Calculated properties

Formula & Symmetry & Case & Theory & Result \\
\hline
SrGe7P12 & R-3 & - & r²SCAN & electronic permittivity 11.6; refractive index 3.40; birefringence 0.264; reflectance below the gap 0.298; electronic polarisability 79.9 Å³ per formula unit; highest polar longitudinal frequency 436 cm-1 \\
Fe2O(SO4)2·7H2O & P-1 & - & r2SCAN+U+rVV10 & elastic constant (C44) 8.9 GPa; elastic constant (C55) 18.1 GPa; elastic constant (C66) 13.2 GPa; elastic constant (C14) -3.3 GPa; elastic constant (C15) 0.1 GPa; elastic constant (C16) -0.6 GPa \\
C$_{20}$H$_{20}$Cl$_2$N$_2$O$_4$ & P$\bar{1}$, No. 2 & - & r2SCAN+rVV10 & field gradient Vzz (N) 2.30 ×10²¹ V/m²; field gradient's asymmetry (N) 0.92; quadrupole coupling size (N) 1.14 MHz; highest NQR line (N) 1.11 MHz; field gradient Vzz (Cl) 33.8 ×10²¹ V/m²; field gradient's asymmetry (Cl) 0.14 \\
murdochite-type Ni$_6$MnO$_8$ & - & - & r2SCAN+U & energy above hull 1 meV/atom; density 6.14 g/cm³ \\
BaHI$_2$ & C2/m, No. 12 & - & r2SCAN+rVV10 shifted to the HSE06 gap & refractive index at long wavelengths 1.86; electronic permittivity 3.47; refractive index at 589 nm 1.91; birefringence at long wavelengths 0.056; birefringence at 589 nm 0.062; Abbe number 24 \\
Ba2CaSeO6 & Fm-3m & electrons & r2SCAN + spin-orbit coupling & highest power factor over relaxation time (300 K) 6.7 ×10¹⁰ W/(m K² s); highest power factor over relaxation time (600 K) 19 ×10¹⁰ W/(m K² s); highest power factor over relaxation time (900 K) 31 ×10¹⁰ W/(m K² s) \\
MoRuNi$_2$ & Pmm2, No. 25 & - & r²SCAN & electron-phonon coupling constant λ 0.494; electrons' mean free path at 300 K 3.805 nm \\
Sr$_5$AgIn$_4$ & P4/mmm, No. 123 & - & r²SCAN & bulk modulus 31 GPa \\
RbLi₅Bi₂ & P3m1 & - & B1WC & volume 27 Å³ per atom \\
IrIn$_5$ & Pmma, No. 51 & neutral In monovacancy (site 3 of 4), In-rich limit, 24-atom supercell & r²SCAN & formation energy 0.8 eV \\
YLu$_3$S$_8$ & P1, No. 1 & - & r²SCAN & static dielectric constant 11 \\
Y$_2$ScB$_6$ & Pbam, No. 55 & - & r²SCAN & states at the Fermi level 0.35 per eV per atom \\
BaZnP$_2$O$_7$ & P$\bar{1}$, No. 2 & Zn antisite on the Ba site & r2SCAN with HSE06 band edges & transition level above valence band (+1/0) 1.19 eV; transition level below conduction band (+1/0) 5.32 eV; transition level above valence band (0/-1) 4.70 eV; transition level below conduction band (0/-1) 1.80 eV; transition level above valence band (-1/-2) 5.32 eV; transition level below conduction band (-1/-2) 1.19 eV \\
ZnNiP4O12 & C2/c & (100) surface, ending in O over PO, from the bulk band edges & HSE06 & surface electron affinity 3.6 eV \\
V$_3$Fe$_3$Sn$_4$ & P3m1, No. 156 & - & r²SCAN & largest atomic moment 2.79 μB; magnetisation 0.52 T; size of the spin polarisation at Fermi level 8 %; lead of parallel spins over the best other order -34 meV per magnetic atom \\
Be$_2$SeS & I$\bar{4}$2d, No. 122 & negative charge carriers (e⁻) & HSE06 + spin-orbit coupling & Seebeck coefficient at 900 K (doping 1e+18 per cm³) -608 μV/K; Seebeck coefficient at 900 K (doping 1e+19 per cm³) -411 μV/K; Seebeck coefficient at 900 K (doping 1e+20 per cm³) -220 μV/K; Seebeck coefficient at 900 K (doping 1e+21 per cm³) -71 μV/K \\
Ca3In4O8 & I4/mmm & - & r²SCAN & volume 14 Å³ per atom \\
MnRhPd$_6$ & C2/m, No. 12 & - & r²SCAN & nearest neighbours (Mn–Pd) 2.74 Å; nearest neighbours (Pd–Pd) 2.75 Å; nearest neighbours (Rh–Pd) 2.75 Å \\
cubic FeCo(110) grown on rhombohedral B(11$\bar{2}$0) & - & - & r2SCAN+rVV10 & shortest distance across 1.98 Å; interface dipole 0.785 eV \\
Co$_4$Cr$_5$O$_{19}$ & P$\bar{1}$, No. 2 & - & r2SCAN+U+rVV10 & magnetic moment 0.0 μB per atom \\
ZrMo2O8 & P-3m1 & (0001) surface, ending in O over Mo, from the bulk band edges & r2SCAN+rVV10 & surface electron affinity 5.5 eV \\
MnIn$_2$SbSe$_6$ & C2/c, No. 15 & - & r2SCAN+rVV10 & nearest neighbours (Mn–Se) 2.55 Å; nearest neighbours (In–Se) 2.57 Å; nearest neighbours (Sb–Se) 2.76 Å \\
BaSr$_2$Ti$_3$O$_9$ & P$\bar{3}$m1, No. 164 & biaxially strained by +0.8% in the (0001) plane & mBJ & electron effective mass 0.83 electron masses \\
Zr$_3$TiSn$_2$ & Ibam, No. 72 & - & r²SCAN & states at Fermi level with spin-orbit coupling 0.58 per eV per atom \\